compound & space group & functional & atomic volume [Å³ per atom] \\
\hline
GeGaBiSe & P3m1 & PET-OMat-S+D3(BJ) (machine-learned potential) & 27.7 \\
GdAg$_{8}$Cd$_{2}$AuGe$_{4}$Te$_{8}$Se$_{8}$ & C2 & r2SCAN+rVV10 & 28.2 \\